Calculated properties

1. Ag2NiCu (space group P4/mmm): r2SCAN conventional cell volume 56.15 Å³, number of atoms in the cell 4
2. Ga2SnTe (space group I-42d): PET-MAD-S 1.6 (machine-learned potential) conventional cell volume 482.6 Å³, number of formula units Z 4
3. ReMoO5 (space group Cc): MACE-MPA-0 (machine-learned potential) unit cell volume 340.8 Å³, number of formula units Z 4
4. HfTi2O6 (space group C2/m): r2SCAN unit cell volume (18 atoms) 206.1 Å³
5. ZrTe2 (space group Cmce): r²SCAN+D3(BJ) unit-cell volume 383.1 Å³, number of formula units Z 4
6. LuTlPo2 (space group R-3m): PBEsol volume of the conventional unit cell (hexagonal axes) 410.5 Å³, number of atoms in the cell 12
7. Ag2ZnSiSTe3 (space group Cm): optB88-vdW cell volume V (16 atoms) 445.5 Å³, volume per atom 27.84 Å³
8. BaMoH6 (space group R-3m): r2SCAN (remark: doubtful: it relaxed to a cell whose proportions differ from the given one's by over 8%) cell volume (hexagonal axes) 281.6 Å³, number of formula units Z 3
9. RuGaGe (space group F-43m): OFR2 cell volume V 198.5 Å³, number of atoms in the cell 12, volume per atom 16.55 Å³
10. LuIn2Ga (space group P4/mmm): PBE+D3(BJ) cell volume 86.14 Å³, number of formula units Z 1
11. HfMoCN (space group P3m1): r2SCAN unit cell volume (Z = 2) 90.89 Å³, volume per atom 11.36 Å³
12. Zn2SnSiSb3P (space group P1): PBEsol unit cell volume 212.6 Å³, number of formula units Z 1
13. Ca5Mg4Al (space group P4/mmm): r²SCAN+SOC cell volume 300.5 Å³, number of formula units Z 1, volume per atom 30.05 Å³
14. AgSnSb (space group F-43m): optB88-vdW conventional cell volume (Z = 4) 328.5 Å³, volume per atom 27.38 Å³
15. AgZn2GaSe4 (space group I-42m): r²SCAN+rVV10 volume of the conventional unit cell 374.7 Å³, number of formula units Z 2, volume per atom 23.42 Å³
16. anti-K2NiF4-type Ca4As2O: PET-OMat-S (machine-learned potential) volume of the unit cell (14 atoms) 322.8 Å³